First-principles data

Crystal	Symmetry	Theory	Result
Sr₃Pd₄Sb₄ (strontium palladium antimonide)	Immm	r2SCAN+rVV10	colour CIELAB (L*) 69; colour CIELAB (a*) 2; colour CIELAB (b*) 6; colour CIELAB (C*) 7
Sc₃Nb intermetallic	I4/mmm	DFT (r2SCAN)	states at the Fermi level per eV per atom of its element (Sc 3d) 0.56; states at the Fermi level per eV per atom of its element (Nb 4d) 0.74